r²SCAN run on trigonal LaBiAl2O6 [P-3m1] finished: formation energy = -2.74 eV per atom
SG4 run on cubic Mo3As [Pm-3n] finished: formation energy = -0.09 eV per atom